VS (P-6m2) was studied in r2SCAN meta-GGA, where its cell volume V (2 atoms) equals 26.30 Å³ and its volume per atom equals 13.15 Å³.
MgCa4Te3S2 (No. 44) was studied in HSE06 hybrid DFT, where its cell volume V equals 552.5 Å³, its number of formula units Z equals 2 and its volume per atom equals 27.63 Å³.
Within DFT (PBEsol), InLu2Sc6S3 (No. 12) is found to have a cell volume V of 508.8 Å³ and a number of atoms in the cell of 24.
Within MACE-MPA-0 (machine-learned potential), Ca6MoW3O18 (R3) is found to have a cell volume V (hexagonal axes) of 1234 Å³ and a number of atoms in the cell of 84.
PbSr2BaSb2O (No. 107) was studied in r2SCAN meta-GGA, where its cell volume V equals 437.0 Å³ and its number of atoms in the cell equals 14.
K2BrCl (No. 166) was studied in r2SCAN+rVV10, where its cell volume V (hexagonal axes) equals 390.8 Å³ and its number of formula units Z equals 3.
AlB5N3P3 (No. 187) was studied in GFN1-xTB (tight binding) (remark: doubtful: it relaxed to a cell whose proportions differ from the given one's by over 8%), where its cell volume V (Z = 1) equals 147.9 Å³.
AlZn2AgS4 (No. 121) was studied in r2SCAN meta-GGA, where its cell volume V equals 326.1 Å³, its number of atoms in the cell equals 16 and its volume per atom equals 20.38 Å³.
Within rev-vdW-DF2, Au4AgIn (C2/m) is found to have a cell volume V (Z = 2) of 217.2 Å³.
HfSi3O8 (Cmmm) was studied in rSCAN, where its cell volume V equals 213.2 Å³ and its number of atoms in the cell equals 24.
Pb4Y5 (No. 64) was studied in r2SCAN meta-GGA, where its cell volume V equals 1068 Å³, its number of atoms in the cell equals 36 and its volume per atom equals 29.66 Å³.
Within r2SCAN meta-GGA, LaTe3 (Cmcm) is found to have a cell volume V of 533.3 Å³ and a number of atoms in the cell of 16.
B2 CuSc (No. 221) was studied in r2SCAN meta-GGA, where its cell volume V (Z = 1) equals 33.90 Å³.
Within r2SCAN+rVV10, ZnCo2Si (No. 123) is found to have a cell volume V of 42.85 Å³, a number of formula units Z of 1 and a volume per atom of 10.71 Å³.
Ti2Zr (No. 191) was studied in SevenNet-0 (machine-learned potential), where its cell volume V equals 58.30 Å³ and its number of atoms in the cell equals 3.
Bi2ZrHf3As2 (No. 156) was studied in MS0, where its cell volume V equals 176.5 Å³ and its number of formula units Z equals 1.